When Ta2BC (space group R-3m) is calculated with r²SCAN, the cell volume V (hexagonal axes, 12 atoms) is 138.8 Å³.
When Zr2InN (space group R-3m) is calculated with r²SCAN, the cell volume V (hexagonal axes) is 209.7 Å³, the number of atoms in the cell is 12 and the volume per atom is 17.48 Å³.
We ran r²SCAN+rVV10 on NaPbO(OH) (space group P4/nmm) and found that its cell volume V is 139.0 Å³, its number of atoms in the cell is 10 and its volume per atom is 13.90 Å³.
When Fe5Si2B (space group I4/mcm) is calculated with r²SCAN, the cell volume V (32 atoms) is 335.7 Å³.
When HgGaCl4 (space group P-1) is calculated with r²SCAN+D3(BJ), the cell volume V (Z = 2) is 321.2 Å³.
We ran r²SCAN+rVV10 on YAuF6 (space group #130) and found that its cell volume V (Z = 4) is 419.2 Å³ and its volume per atom is 13.10 Å³.
When Na2Pd3Pb4 (space group R-3m) is calculated with r²SCAN, the cell volume V (hexagonal axes) is 648.8 Å³ and the number of atoms in the cell is 27.
When ScGaN2 (space group #156) is calculated with PET-OMAD-S+D3(BJ) (machine-learned potential), the cell volume V is 99.94 Å³ and the number of formula units Z is 2.
When MnAu2Ag (space group I-4m2) is calculated with r²SCAN, the cell volume V is 135.1 Å³ and the number of atoms in the cell is 8.
We ran r²SCAN on YPt2Sn (space group #194) and found that its cell volume V is 161.4 Å³ and its number of formula units Z is 2.
We ran r²SCAN on Ag3In2 (space group #70) and found that its cell volume V is 805.9 Å³, its number of atoms in the cell is 40 and its volume per atom is 20.15 Å³.
When Cs2Cd2F4BrCl (space group I4mm) is calculated with r²SCAN, the cell volume V is 518.7 Å³ and the number of formula units Z is 2.
When TiAs (space group #194) is calculated with GGA-PBEsol, the cell volume V (8 atoms) is 134.4 Å³.
When Ti3WCu4 (space group #107) is calculated with vdW-DF-cx, the cell volume V is 220.5 Å³ and the number of atoms in the cell is 16.
We ran SCAN on L12 TiAl3 and found that its cell volume V (Z = 1) is 61.82 Å³.
We ran LDA on ordered Mg0.5Zn0.5Te (space group #122) and found that its cell volume V is 469.9 Å³ and its number of atoms in the cell is 16.
When NaGaF4 (space group Cmcm) is calculated with r²SCAN, the cell volume V is 310.3 Å³, the number of formula units Z is 4 and the volume per atom is 12.93 Å³.
We ran rVV10 on Heusler Ni2NbAl and found that its cell volume V (16 atoms) is 218.4 Å³ and its volume per atom is 13.65 Å³.
When SrSnSO6 (space group #149) is calculated with BEEF-vdW, the cell volume V is 120.3 Å³ and the number of atoms in the cell is 9.
When WNi3P5 (space group Pmn21) is calculated with r²SCAN+rVV10, the cell volume V is 238.0 Å³, the number of formula units Z is 2 and the volume per atom is 13.22 Å³.
We ran r²SCAN-L on Tl2BiP2S7 (space group C2/c) and found that its cell volume V is 2557 Å³ and its number of atoms in the cell is 96.
We ran r²SCAN on Ba3AlSb2O9 (space group #164) and found that its cell volume V (Z = 1) is 202.3 Å³.
When CsCl-type RbBr (space group #221) is calculated with GGA-PBE, the cell volume V is 73.98 Å³ and the number of formula units Z is 1.
We ran r²SCAN on CsKS (space group R-3m) and found that its cell volume V (hexagonal axes) is 715.1 Å³, its number of atoms in the cell is 18 and its volume per atom is 39.73 Å³.
We ran r²SCAN on Ca2Mg3Pt2 (space group #12) and found that its cell volume V is 311.5 Å³ and its number of atoms in the cell is 14.
We ran GGA-PBE on CdMnTe2 (space group #122) (remark: not the ground state) and found that its cell volume V (Z = 4) is 538.7 Å³.
We ran GGA-PBEsol on ordered Mg0.5Zn0.5O (space group #166) and found that its cell volume V (hexagonal axes, 12 atoms) is 114.5 Å³ and its volume per atom is 9.542 Å³.
When InP is calculated with r²SCAN, the cell volume V is 206.1 Å³ and the number of atoms in the cell is 8.
When NiCr2Te4 (space group C2/m) is calculated with GGA-PBE, the cell volume V (14 atoms) is 317.1 Å³.
When Y3GaAl2N6 (space group #156) is calculated with GGA-PBEsol, the cell volume V is 170.8 Å³ and the number of atoms in the cell is 12.
We ran r²SCAN on CrAu5 (space group #12) and found that its cell volume V is 206.2 Å³, its number of formula units Z is 2 and its volume per atom is 17.18 Å³.
When Sr2BiCl (space group #166) is calculated with r²SCAN, the cell volume V (hexagonal axes) is 428.0 Å³, the number of atoms in the cell is 12 and the volume per atom is 35.67 Å³.